Simulation summary

[PBEsol] NiAl4 (space group I4/m): volume of the conventional unit cell (10 atoms) = 143.4 Å³
[r²SCAN] monoclinic BaScF₅ (space group C2/c): volume of the conventional unit cell = 381.1 Å³, number of atoms in the cell = 28, volume per atom = 13.61 Å³
[r²SCAN] rocksalt tin monophosphide (space group Fm3̄m): volume of the conventional unit cell (8 atoms) = 170.7 Å³
[r²SCAN] cubic ZrFe (space group Pm3̄m): volume of the conventional unit cell = 32.32 Å³, number of formula units Z = 1
[PBEsol] Sr2Ni4Si3Ge (space group Amm2): volume of the conventional unit cell = 328.8 Å³, number of atoms in the cell = 20
[HSE06] rhombohedral Si₁₄B₄C₁₇ (space group R3m): volume of the conventional unit cell (hexagonal axes) = 1051 Å³, number of atoms in the cell = 105
[rigid-ion Morse (force field)] rhombohedral zinc zirconate (space group R3c): volume of the conventional unit cell (hexagonal axes) = 346.2 Å³, number of formula units Z = 6, volume per atom = 11.54 Å³
[r²SCAN+rVV10] NaCl-type praseodymium bismuthide: volume of the conventional unit cell = 277.3 Å³, number of atoms in the cell = 8